Calculated properties

1. BiSnK₂ (Pbcm): r²SCAN+rVV10 product of resistivity and electron mean free path along the least favourable axis 386 ×10⁻¹⁶ Ω m²